Computed values

According to r2SCAN+rVV10, AuTeSe4 [C2/m] has a DOS at the Fermi level of 0.41 per eV per atom.